| Crystal | Space group | Case | Functional | Remark | Electronic specific-heat coefficient γ [mJ/(mol K²)] |
|---|---|---|---|---|---|
| Mo$_{2}$N | P$\bar{3}$1m | with the lattice vectors of Ta$_{2}$N | PBEsol+DMFT | - | 6.270 |
| Ni$_{18}$Al$_{4}$GaSi | I4/mmm | - | PBEsol+DMFT | - | 108.79 |
| La$_{2}$Ti$_{3}$MnB$_{4}$ | C222 | - | PBEsol+DMFT | - | 30.32 |
| MgTi$_{2}$N | C2/m | with the lattice vectors of MgZr$_{2}$N | PBEsol+DMFT | - | 10.820 |
| NiZrGeAs | P4/nmm | - | PBEsol+DMFT | - | 7.660 |
| Ir$_{2}$CoRuSi$_{2}$ | P3m1 | - | PBEsol+DMFT | - | 12.924 |
| Co$_{2}$Pt$_{3}$Ni$_{4}$ | C2/m | - | PBEsol+DMFT | - | 150.48 |
| La$_{4}$NiPdN$_{4}$ | Cmmm | - | PBEsol+DMFT | - | 0.70 |
| NbSi | Cmcm | - | PBEsol+DMFT | - | 2.976 |
| Zr$_{2}$MnRh(110) slab | P4/mmm | 4.5 Å slab | PBEsol+DMFT | - | 8.244 |
| Sr2MoWO6 | P-1 | - | PBEsol+DMFT | - | 27.99 |
| Ta$_{2}$NbGa$_{2}$(100) slab | P4/mbm | 3.4 Å slab | PBEsol+DMFT | - | 12.645 |
| LaPdPt$_{4}$ | Cmmm | - | PBEsol+DMFT | - | 9.738 |
| Nb2Co | P-3m1 | -3% biaxial strain in the (0001) plane | PBEsol+DMFT | - | 17.955 |
| RhIn6 | P4/mmm | on the lattice of NiIn6 | PBEsol+DMFT | - | 8.750 |
| Sc$_{3}$MoCo$_{4}$ | P4/mmm | - | PBEsol+DMFT | doubtful: the result may owe much to the strain of another method's geometry | 50.112 |
| Co$_{2}$NiAl(100) slab | I$\bar{4}$m2 | 7.3 Å slab | PBEsol+DMFT | - | 66.84 |
| CrFe$_{2}$S$_{4}$ | P$\bar{1}$ | - | PBEsol+DMFT | - | 35.245 |
| HfTa2TiN2 | Pm | - | PBEsol+DMFT | - | 4.566 |
| Rb$_{3}$CrO$_{4}$ | I$\bar{4}$2m | with the lattice vectors of K$_{3}$CrO$_{4}$ | PBEsol+DMFT | - | 93.76 |
| Nb$_{2}$MoO$_{6}$ | P$\bar{3}$1m | P$\bar{3}$1m site ordering, fraction of unlike pairs = 33% | PBEsol+DMFT | - | 8.028 |
| TiIr$_{2}$RhAl$_{4}$ | R$\bar{3}$m | - | PBEsol+DMFT | not the ground state | 21.888 |
| PdNi$_{5}$ | Cmmm | - | PBEsol+DMFT | - | 149.88 |
| La3RhAg2In3 | P-62m | (10-10) surface, 6.5 Å film | PBEsol+DMFT | - | 25.344 |